When Na2CdSiSeS3 [Cmc21] is calculated with PBEsol, the unit-cell volume (32 atoms) is 676.1 Å³ and the volume per atom is 21.13 Å³.

When CsZn₄P₂As [P4/mmm, #123] is calculated with PBEsol, the unit-cell volume (8 atoms) is 171.3 Å³.

We ran r²SCAN on TaOCl2 [C2/m] and found that its unit-cell volume is 337.6 Å³ and its number of atoms in the cell is 16.

When ordered Mg₀.₅Cd₀.₂₅Zn₀.₂₅S [R3m, #160] is calculated with PBEsol+D3(BJ), the unit-cell volume (hexagonal axes, 24 atoms) is 412.1 Å³.